Q: What does DFT-r2SCAN give for monoclinic Cu3Ag2Au2 (space group C2/m, No. 12)?
A: The field gradient Vzz (Ag) is -1.18 ×10²¹ V/m² and the field gradient's asymmetry (Ag) is 0.33.

Task: estimate the DFT-r2SCAN result for triclinic CaZnSi3O8 (space group P-1, No. 2).
Answer: gap slope with pressure 41.7 meV/GPa, calculated gap slope with log volume -3.34 eV, calculated least direct gap slope with log volume -3.58 eV and hydrostatic bulk modulus 80.1 GPa